Calculated properties

r2SCAN+rVV10 run on GaSr₂BaO (space group P4/mmm, #123) finished: absolute value of eQV_zz/h at the strontium nucleus = 75.5 MHz, highest-frequency Sr NQR line = 12.6 MHz, principal EFG component V_zz at the Ga site = 3.93 ×10²¹ V/m², asymmetry parameter η of the Ga EFG tensor = 0.78, absolute value of eQV_zz/h at the gallium nucleus = 16.3 MHz, highest-frequency Ga NQR line = 8.91 MHz
DFT-r2SCAN run on Pt₇ScSr₂P₃ (space group I-4m2, #119) finished: absolute value of eQV_zz/h at the scandium nucleus = 0.912 MHz, highest-frequency Sc NQR line = 0.195 MHz
DFT-r2SCAN run on ordered Hf₀.₅Ti₀.₅Zn₃ (space group P4/mmm, #123) finished: absolute value of eQV_zz/h at the titanium nucleus = 4.59 MHz, highest-frequency Ti NQR line = 0.983 MHz
r2SCAN+U run on CoZnMg₆O₈ (space group P4/mmm, #123) finished: absolute value of eQV_zz/h at the cobalt nucleus = 110 MHz, highest-frequency Co NQR line = 23.5 MHz
DFT-r2SCAN run on PdVAsO (space group P4/nmm, #129) finished: absolute value of eQV_zz/h at the arsenic nucleus = 77.2 MHz, highest-frequency As NQR line = 38.6 MHz, principal EFG component V_zz at the O site = -0.42 ×10²¹ V/m², asymmetry parameter η of the O EFG tensor = 0.00, absolute value of eQV_zz/h at the oxygen nucleus = 0.259 MHz, highest-frequency O NQR line = 0.078 MHz
DFT-r2SCAN run on Ru₅NbSc₂Si₂ (space group P4/mbm, #127) finished: absolute value of eQV_zz/h at the niobium nucleus = 12.8 MHz, highest-frequency Nb NQR line = 2.13 MHz, principal EFG component V_zz at the Si site = 0.20 ×10²¹ V/m², asymmetry parameter η of the Si EFG tensor = 0.06
DFT-r2SCAN run on RhTcLaSi₂ (space group I-4m2, #119) finished: absolute value of eQV_zz/h at the technetium nucleus = 21.9 MHz, highest-frequency Tc NQR line = 3.65 MHz, principal EFG component V_zz at the Rh site = 5.68 ×10²¹ V/m², asymmetry parameter η of the Rh EFG tensor = 0.00, principal EFG component V_zz at the Si site = 3.13 ×10²¹ V/m², asymmetry parameter η of the Si EFG tensor = 0.86
DFT-r2SCAN run on Pd₃NiTi₂HfAs₄ (space group Pm, #6) finished: absolute value of eQV_zz/h at the nickel nucleus = 13.4 MHz, highest-frequency Ni NQR line = 6.73 MHz
DFT-r2SCAN run on Sc3Ni2CuZn3 (space group P-62m) finished: absolute value of eQV_zz/h at the nickel nucleus = 23.5 MHz, highest-frequency Ni NQR line = 11.7 MHz, principal EFG component V_zz at the Cu site = 0.45 ×10²¹ V/m², asymmetry parameter η of the Cu EFG tensor = 0.00, absolute value of eQV_zz/h at the copper nucleus = 2.39 MHz, highest-frequency Cu NQR line = 1.19 MHz
r2SCAN+U run on FeKHBP₂O₉ (space group P-1, #2) finished: absolute value of eQV_zz/h at the boron nucleus = 0.306 MHz, highest-frequency B NQR line = 0.159 MHz
DFT-r2SCAN run on Sn₂Au₂CaBa (space group P-3m1, #164) finished: absolute value of eQV_zz/h at the calcium nucleus = 1.41 MHz, highest-frequency Ca NQR line = 0.302 MHz, principal EFG component V_zz at the Sn site = 15.0 ×10²¹ V/m², asymmetry parameter η of the Sn EFG tensor = 0.00
r2SCAN+rVV10 run on Cu₂EuBaSb₂ (space group P-3m1, #164) finished: absolute value of eQV_zz/h at the europium nucleus = 11.8 MHz, highest-frequency Eu NQR line = 3.53 MHz, principal EFG component V_zz at the Cu site = 7.55 ×10²¹ V/m², asymmetry parameter η of the Cu EFG tensor = 0.00, absolute value of eQV_zz/h at the copper nucleus = 40.2 MHz, highest-frequency Cu NQR line = 20.1 MHz